Task: estimate the r²SCAN+rVV10 with HSE06 band edges result for interstitial H in Ag2Al2Te3Se [C2] (in the growth that favours it most).
Answer: formation energy with the Fermi level at midgap 1.56 eV

Q: What does r2SCAN give for K$_3$ZnH$_5$ [#140]?
A: The heat of formation is -0.32 eV atom⁻¹.

Q: What does r²SCAN+rVV10 give for C4H6N2O3 [P212121]?
A: The average volume of carbon atoms by Bader partitioning is 7.5 Å3, the average volume of hydrogen atoms by Bader partitioning is 5.1 Å3, the average volume of oxygen atoms by Bader partitioning is 16.4 Å3 and the average volume of nitrogen atoms by Bader partitioning is 10.6 Å3.

Task: estimate the r²SCAN+U result for MnSO4 [Pmn21].
Answer: electron mass parallel to the a-axis 0.54 m_e, electron effective mass along the c axis 0.54 m_e and b-axis electron effective mass 0.59 m_e

Task: estimate the r²SCAN + spin-orbit coupling result for monoclinic indium(II) selenide.
Answer: σ/τ in the direction of maximum conductivity at zero doping and T = 600 K 4.1e-05 ×10¹⁸ per Ω m s, σ/τ in the direction of maximum conductivity at zero doping and T = 900 K 0.0053 ×10¹⁸ per Ω m s, undoped electrical conductivity over relaxation time along the second principal axis at 600 K 2.3e-05 ×10¹⁸ per Ω m s, undoped electrical conductivity over relaxation time along the second principal axis at 900 K 0.0031 ×10¹⁸ per Ω m s, undoped σ/τ along the least conducting axis at 600 K 1.9e-05 ×10¹⁸ per Ω m s and undoped σ/τ along the least conducting axis at 900 K 0.0024 ×10¹⁸ per Ω m s

Q: What does r²SCAN+rVV10 give for cubic AlP(110) on a cubic ZrOS(100) substrate, fit 2?
A: The work of separation per unit area is 1.41 J/m2 and the minimum interfacial distance is 1.87 Å.

Task: estimate the HSE06 result for ZrGeO4 [Cmmm].
Answer: calculated E$_g$ (direct) 3.130 eV

Q: What does PBEsol give for TaW3Mo4 [Pmmm] (+1.5% biaxial strain in the (100) plane, other dimensions held)?
A: The lowest zone-centre optic mode frequency (negative when imaginary) is 95.54 cm⁻¹.